| crystal | symmetry | functional | formation energy from the elements [eV atom⁻¹] | expt. |
|---|---|---|---|---|
| Na₄ReN₃ | Cc | r²SCAN | -0.4 | - |
| SrHI₃O₉ | P2₁/c | revPBE+D3 | -0.8 | - |
| NaInSe2 | R-3m | vdW-DF2 | -0.8 | - |
| CaB4O7 | Pmn21 | r²SCAN | -2.8 | CaB4O7 (P21/c): formation enthalpy -798.8 kcal/mol (single crystal, 298 K) |
| Rh4Co4Hg4AlGa3 | P-43m | MACE-MPA-0 (machine-learned potential) | 0.0 | - |
| SrRu3O12 | R3c | r²SCAN | -1.0 | - |
| Cd₃Hg₃Se₂Te₃S | Cm | GGA-PBEsol | -0.3 | - |
| Th₂Rh₆B | Fm3̄m | r²SCAN | -0.9 | - |
| LuCd₄O(BO₃)₃ | Cm | HSE | -2.1 | - |
| KInSe2 | C2/c | GGA-PBEsol | -0.9 | - |
| IrCu₃ | Pnma | r²SCAN | 0.0 | - |
| Bi₃TaO₇ | C222₁ | r²SCAN | -1.9 | - |